Task: estimate the r²SCAN+U result for BaCaCo2F8 in P-1.
Answer: heat capacity C_v at 50 K 58 J/(mol K), heat capacity C_v at 100 K 139 J/(mol K), heat capacity C_v at 200 K 230 J/(mol K), heat capacity C_v at 298 K 264 J/(mol K), heat capacity C_v at 600 K 289 J/(mol K) and heat capacity C_v at 1000 K 295 J/(mol K)

Q: What does harmonic phonons (r²SCAN+U, with PBEsol+U's Born charges) give for MgMn₂(PO₄)₂ in #2?
A: The phonon entropy at 298 K calculated with r²SCAN+U is 220 J/(mol K), the phonon heat capacity at 298 K in the harmonic approximation (r2SCAN+U) is 218 J/(mol K), the r2SCAN+U frequency of the lowest cell-doubling zone-boundary phonon (imaginary modes listed as negative) is 45 cm-1, the ratio of upper to lower edge of the lowest phonon band gap (r2SCAN+U, 1 if no gap) is 1.06, the highest Γ-point phonon frequency without LO-TO splitting (r2SCAN+U) is 1047 cm-1 and the frequency of the most unstable phonon mode from r²SCAN+U (negative, or 0 if all modes are stable) is 0 cm-1.

Q: What does r²SCAN give for Fe₂Ge in #62?
A: The energy above the hull (EAH) is 87 meV per atom, the cohesive energy is 4.38 eV per atom, the N(E_F) is 0.65 per eV per atom, the γ_band is 4.59 mJ/(mol K²) and the ρ_calc is 8.03 g/cc.

Q: What does r²SCAN give for Ba6RhAg3 in P21/c?
A: The energy above the hull (EAH) is 42 meV per atom, the cohesive energy is 2.83 eV per atom, the N(E_F) is 0.70 per eV per atom, the γ_band is 16.6 mJ/(mol K²) and the ρ_calc is 4.97 g/cc.